DFT results

Crystal  Space group  Functional  Surface semilocal ionisation energy [eV]  Surface semilocal electron affinity [eV]
(0001)-oriented LaTh2ON3 surface  R-3m  r2SCAN+rVV10  3.64  2.01
(0001)-oriented Zn2NiRe2TeO14 surface  P-31c  r2SCAN+rVV10  9.31  7.62